Computed values

LiN₃O₄·2H₂O in C2/c, monoclinic; hybrid DFT (HSE06); calculated direct gap Eg^dir: 4.77 eV; calculated band gap with SOC: 4.76 eV